tetragonal zirconium titanium silicide (ZrTiSi) [I4/mmm], (001) surface plane, 7.3 Å slab | PBEsol+DMFT | electronic heat capacity coefficient: 9.309 mJ/(mol K²)
tetragonal TaRuAu intermetallic [I4mm] | PBEsol+DMFT | electronic heat capacity coefficient: 1.284 mJ/(mol K²)
cubic MnSTe [F-43m], cell parameters taken from ReSTe | PBEsol+DMFT | electronic heat capacity coefficient: 1.461 mJ/(mol K²)
cubic TiV4W intermetallic [F-43m] | PBEsol+DMFT | electronic heat capacity coefficient: 35.706 mJ/(mol K²)
NbSn2SSe5 [P3m1] | PBEsol+DMFT | electronic heat capacity coefficient: 8.982 mJ/(mol K²)
orthorhombic Co4W2Si3Ge [Amm2] | PBEsol+DMFT | electronic heat capacity coefficient: 20.65 mJ/(mol K²)
tetragonal RuPt4Pd intermetallic [P4/mmm] | PBEsol+DMFT | electronic heat capacity coefficient: 18.234 mJ/(mol K²)
tetragonal barium manganese carbide (BaMn2C2) [I4/mmm], (100) surface plane, 8.9 Å slab | PBEsol+DMFT | electronic heat capacity coefficient: 23.750 mJ/(mol K²)